## ZnCu<sub>2</sub>Ni [P4/mmm, No. 123]
DFT-r2SCAN results
magnitude of the Cu quadrupole coupling constant: 15.1 MHz
highest pure quadrupole resonance frequency of copper: 8.45 MHz
V<sub>zz</sub> at the Zn nucleus: 1.93 ×10²¹ V/m²
Zn quadrupolar asymmetry parameter η<sub>Q</sub>: 0.00
magnitude of the Zn quadrupole coupling constant: 5.70 MHz
highest pure quadrupole resonance frequency of zinc: 1.71 MHz

## Ru<sub>2</sub>SrGe<sub>2</sub> [I4/mmm, No. 139]
DFT-r2SCAN results
magnitude of the Ru quadrupole coupling constant: 74.9 MHz
highest pure quadrupole resonance frequency of ruthenium: 22.5 MHz
V<sub>zz</sub> at the Ge nucleus: 9.99 ×10²¹ V/m²
Ge quadrupolar asymmetry parameter η<sub>Q</sub>: 0.00
magnitude of the Ge quadrupole coupling constant: 47.3 MHz
highest pure quadrupole resonance frequency of germanium: 7.89 MHz

## NpPaK<sub>2</sub>O<sub>6</sub> [Fm-3m, No. 225]
DFT-r2SCAN results
magnitude of the O quadrupole coupling constant: 0.810 MHz
highest pure quadrupole resonance frequency of oxygen: 0.231 MHz

## GaNi<sub>2</sub>La<sub>2</sub> [Immm, No. 71]
DFT-r2SCAN results
magnitude of the Ni quadrupole coupling constant: 25.3 MHz
highest pure quadrupole resonance frequency of nickel: 12.7 MHz
V<sub>zz</sub> at the Ga nucleus: 3.09 ×10²¹ V/m²
Ga quadrupolar asymmetry parameter η<sub>Q</sub>: 0.87
magnitude of the Ga quadrupole coupling constant: 12.8 MHz
highest pure quadrupole resonance frequency of gallium: 7.16 MHz

## TiMn<sub>2</sub>Na<sub>3</sub>Se<sub>6</sub> [C2/m, No. 12]
DFT-r2SCAN results
magnitude of the Ti quadrupole coupling constant: 5.57 MHz
highest pure quadrupole resonance frequency of titanium: 1.19 MHz

## Ti<sub>2</sub>NaSbO<sub>6</sub> [P4mm, No. 99]
DFT-r2SCAN results
magnitude of the Ti quadrupole coupling constant: 7.72 MHz
highest pure quadrupole resonance frequency of titanium: 1.57 MHz
V<sub>zz</sub> at the Sb nucleus: -22.1 ×10²¹ V/m²
Sb quadrupolar asymmetry parameter η<sub>Q</sub>: 0.00
magnitude of the Sb quadrupole coupling constant: 290 MHz
highest pure quadrupole resonance frequency of antimony: 87.0 MHz

## Sc4Cu2GaAl [R-3m]
DFT-r2SCAN results
magnitude of the Ga quadrupole coupling constant: 3.37 MHz
highest pure quadrupole resonance frequency of gallium: 1.68 MHz
V<sub>zz</sub> at the Al nucleus: -0.28 ×10²¹ V/m²
Al quadrupolar asymmetry parameter η<sub>Q</sub>: 0.00
magnitude of the Al quadrupole coupling constant: 0.990 MHz
highest pure quadrupole resonance frequency of aluminum: 0.297 MHz

## Ba3CrZr2O9 [C2/m]
r²SCAN+U results
magnitude of the Zr quadrupole coupling constant: 9.28 MHz
highest pure quadrupole resonance frequency of zirconium: 2.73 MHz

## CsLaFeZr₆Cl₁₈ [#163]
r²SCAN+rVV10 results
magnitude of the Zr quadrupole coupling constant: 35.7 MHz
highest pure quadrupole resonance frequency of zirconium: 10.7 MHz

## Sc6SbO12 [R-3]
DFT-r2SCAN results
magnitude of the Sb quadrupole coupling constant: 76.9 MHz
highest pure quadrupole resonance frequency of antimony: 23.1 MHz

## Al<sub>2</sub>NaKH<sub>8</sub> [R-3m, No. 166]
DFT-r2SCAN results
magnitude of the Na quadrupole coupling constant: 1.55 MHz
highest pure quadrupole resonance frequency of sodium: 0.775 MHz
V<sub>zz</sub> at the Al nucleus: 0.025 ×10²¹ V/m²
Al quadrupolar asymmetry parameter η<sub>Q</sub>: 0.00
magnitude of the Al quadrupole coupling constant: 0.088 MHz
highest pure quadrupole resonance frequency of aluminum: 0.026 MHz

## IrKH<sub>2</sub>Cl<sub>8</sub> [P-1, No. 2]
r²SCAN+rVV10 results
magnitude of the H quadrupole coupling constant: 0.142 MHz
highest pure quadrupole resonance frequency of hydrogen: 0.107 MHz